Simulation summary

r2SCAN+rVV10 run on HgCs₂I₄ in No. 11 finished: unit cell volume = 660.4 Å³, number of atoms in the cell = 14
MEAM (force field) run on fcc Co finished: unit cell volume = 44.23 Å³, number of atoms in the cell = 4
MACE-MPA-0 (machine-learned potential) run on Al₈Mo₄U in No. 139 finished: volume of the conventional unit cell (26 atoms) = 442.5 Å³
r2SCAN run on RbPaV2O8 in P-3m1 finished: unit cell volume (Z = 1) = 230.0 Å³, volume per atom = 19.17 Å³
r2SCAN run on In₂Cd₃O₆ in No. 12 finished: unit cell volume (Z = 2) = 300.3 Å³, volume per atom = 13.65 Å³
PBE+U run on Mn₂MgCa₂O₇ in No. 139 finished: cell volume V (Z = 2) = 268.3 Å³, volume per atom = 11.18 Å³
PBE run on CoTaB in No. 189 finished: volume of the conventional unit cell = 99.00 Å³, number of atoms in the cell = 9
r2SCAN+D4 run on Ge3SbTe6 in P21/m finished: unit cell volume (Z = 2) = 611.2 Å³
PET-OMat-S (machine-learned potential) run on tetragonal ZnF₂ finished: volume of the conventional unit cell = 73.38 Å³, number of atoms in the cell = 6
PBEsol run on alpha-NiS in No. 194 finished: unit cell volume = 50.98 Å³, number of atoms in the cell = 4
r2SCAN run on InAg₈Mg₂ in No. 44 finished: unit cell volume = 405.9 Å³, number of atoms in the cell = 22
AM05 run on cubic SrF2 in Fm-3m finished: unit cell volume = 195.5 Å³, number of formula units Z = 4, volume per atom = 16.29 Å³
HSEsol run on NiRu₂Mo in No. 187 finished: cell volume V = 51.83 Å³, number of formula units Z = 1
r2SCAN run on Sn₂₃Rh₃₆Mn in No. 146 finished: volume of the conventional unit cell (hexagonal axes) = 3184 Å³, number of atoms in the cell = 180
r2SCAN run on Mg3Y3PtPd2 in P-62m finished: unit cell volume (9 atoms) = 194.0 Å³
r2SCAN+rVV10 run on C₁₀H₆Cl₂N₂O₂ in No. 14 finished: volume of the unit cell = 495.0 Å³, number of formula units Z = 2, volume per atom = 11.25 Å³